DFT (r2SCAN) predicts that Ba2BeN2 (I4/mmm, No. 139) (+1.5% strain along [100], no Poisson relaxation) has a mean nearest-neighbour distance of 2.005 angstrom, a shortest N–neighbor distance in the first coordination shell of 1.546 angstrom and a maximum first-shell bond length around nitrogen of 1.546 angstrom.
DFT (r2SCAN) predicts that a Ga2AlN3(110) slab (C222_1, No. 20) (8.5 Å thin film) has a mean nearest-neighbour distance of 1.865 angstrom, a separation of the film's two opposite outermost atomic planes of 7.886 angstrom and a minimum atomic pair distance r_min of 1.801 angstrom.
DFT-PBEsol predicts that Mn7Pd9 (I4/mmm, No. 139) (under biaxial strain of +2.4% in the (110) plane, other dimensions fixed) (remark: not the ground state) has a mean nearest-neighbour distance of 2.658 angstrom, a shortest Pd–neighbor distance in the first coordination shell of 2.634 angstrom and a maximum first-shell bond length around palladium of 3.319 angstrom.
hybrid DFT (HSE06) gives the (001) surface of InSnI3 (C2/m) (11.6 Å film) a mean nearest-neighbour distance of 3.097 angstrom, a separation of the film's two opposite outermost atomic planes of 9.302 angstrom and a minimum atomic pair distance r_min of 2.887 angstrom.